Computed values

HSEsol gives Br<sub>4</sub>Cs<sub>3</sub>Fr (space group Cmmm, orthorhombic) a volume of the conventional unit cell of 760.2 Å³, a number of atoms in the cell of 16 and a volume per atom of 47.51 Å³.
SevenNet-l3i5 (machine-learned potential) gives ordered Hf<sub>0.5</sub>Zr<sub>0.5</sub>S<sub>2</sub> (space group P2<sub>1</sub>/m, monoclinic) a unit cell volume (12 atoms) of 244.0 Å³.
PET-OMAD-S (machine-learned potential) predicts that GeHfO<sub>4</sub> (space group I4<sub>1</sub>/a, tetragonal) has a unit-cell volume (24 atoms) of 245.3 Å³ and a volume per atom of 10.22 Å³.
r²SCAN+U predicts that K<sub>5</sub>Ni<sub>6</sub>O<sub>12</sub> (space group P1, triclinic) has a unit cell volume of 351.4 Å³, a number of formula units Z of 1 and a volume per atom of 15.28 Å³.
PBEsol gives C<sub>2</sub>Pb<sub>2</sub>Ta<sub>3</sub>Ti (space group P3m1, trigonal) a unit cell volume of 126.6 Å³ and a number of atoms in the cell of 8.
rev-vdW-DF2 predicts that F<sub>2</sub>O<sub>3</sub>S<sub>2</sub>Sn (space group P3<sub>1</sub>21, trigonal) has a unit cell volume of 373.2 Å³ and a number of formula units Z of 3.
r2SCAN predicts that Ba2MnAs2 (space group Ibam) has a unit cell volume (20 atoms) of 620.2 Å³.
PBEsol gives Bi2O2Se (space group I4/mmm) a cell volume V (10 atoms) of 182.3 Å³ and a volume per atom of 18.23 Å³.
rVV10 gives ErSi (space group Cmcm) a conventional cell volume (8 atoms) of 169.6 Å³.
PBEsol predicts that TaTiRu6 (space group Pmm2) has a unit-cell volume of 112.9 Å³ and a number of atoms in the cell of 8.
r2SCAN gives B<sub>4</sub>NbSr (space group Cmmm, orthorhombic) a volume of the unit cell of 134.3 Å³, a number of atoms in the cell of 12 and a volume per atom of 11.19 Å³.
HSE06 predicts that K<sub>2</sub>Li<sub>2</sub>O<sub>4</sub>Th (space group C2/m, monoclinic) has a unit cell volume of 289.9 Å³ and a number of formula units Z of 2.
r²SCAN+rVV10 predicts that RbPt4Sb2 (space group C2/m) has a unit cell volume (14 atoms) of 318.2 Å³.
r2SCAN predicts that BiSb<sub>3</sub>Y<sub>4</sub> (space group I4/mmm, tetragonal) has a unit cell volume (Z = 2) of 485.6 Å³.
PBEsol predicts that Al<sub>2</sub>GaH<sub>3</sub>K<sub>3</sub>Sb<sub>3</sub> (space group Cm, monoclinic) has a unit cell volume (24 atoms) of 608.0 Å³ and a volume per atom of 25.34 Å³.
PET-MAD-S 1.6 (machine-learned potential) gives Tl2TiF6 (space group P-3m1) a cell volume V (Z = 1) of 144.5 Å³.
PET-OMat-S (machine-learned potential) predicts that AuNi<sub>2</sub>PdSn<sub>8</sub> (space group I4/mmm, tetragonal) has a unit cell volume of 549.2 Å³ and a number of formula units Z of 2.
r2SCAN gives C<sub>2</sub>Ca<sub>2</sub>W (space group Pnma, orthorhombic) a volume of the conventional unit cell of 378.0 Å³ and a number of atoms in the cell of 20.
LAK predicts that Ga4SbAs3 (space group P63mc) has a unit cell volume of 408.8 Å³ and a number of formula units Z of 2.
r2SCAN predicts that As<sub>3</sub>Mg<sub>2</sub>PPb<sub>2</sub> (space group C2, monoclinic) has a unit-cell volume of 456.1 Å³ and a number of formula units Z of 2.
r2SCAN predicts that Fe<sub>3</sub>GeHfMg (space group P-3m1, trigonal) has a unit-cell volume of 175.9 Å³, a number of atoms in the cell of 12 and a volume per atom of 14.66 Å³.
r2SCAN gives H<sub>6</sub>P<sub>2</sub>Si<sub>3</sub> (space group I2<sub>1</sub>3, cubic) a volume of the conventional unit cell (Z = 4) of 972.8 Å³ and a volume per atom of 22.11 Å³.
r2SCAN predicts that InNbRu<sub>2</sub> (space group Fm-3m, cubic) has a volume of the conventional unit cell of 254.9 Å³ and a number of atoms in the cell of 16.
PBEsol gives rhombohedral GdNiIn<sub>4</sub>Ge<sub>2</sub> (space group #166) a unit cell volume (hexagonal axes, 24 atoms) of 526.9 Å³ and a volume per atom of 21.95 Å³.
r2SCAN predicts that Li<sub>5</sub>O<sub>5</sub>Ta (space group I-4, tetragonal) has a cell volume V of 196.7 Å³ and a number of atoms in the cell of 22.
r2SCAN gives CHf<sub>2</sub>Sn MAX phase a cell volume V (8 atoms) of 138.6 Å³ and a volume per atom of 17.32 Å³.
PBE gives GaAl3O6 (space group R32) a cell volume (hexagonal axes) of 545.6 Å³ and a number of formula units Z of 6.
r2SCAN gives antifluorite Na2S (space group Fm-3m) a conventional cell volume of 273.2 Å³ and a number of atoms in the cell of 12.
r2SCAN predicts that AlPt<sub>2</sub> (space group Pmma, orthorhombic) has a unit-cell volume of 351.0 Å³ and a number of formula units Z of 8.
MACE-MPA-0 (machine-learned potential) predicts that Cu3Au-type CrPt<sub>3</sub> has a unit-cell volume (Z = 1) of 60.33 Å³.
r2SCAN gives GaMg<sub>4</sub>Sn (space group P4/mmm, tetragonal) a conventional cell volume of 143.8 Å³ and a number of atoms in the cell of 6.
SOGGA11 predicts that Al<sub>2</sub>Cu<sub>4</sub>HfSr (space group P-6m2, hexagonal) has a conventional cell volume (8 atoms) of 156.0 Å³ and a volume per atom of 19.51 Å³.